DFT results

## calcium chromium phosphide CaCr2P2 (I4/mmm)
r²SCAN results
mean Bader basin volume (Ca): 13.7 Å³
mean Bader basin volume (Cr): 12.1 Å³
mean Bader basin volume (P): 24.3 Å³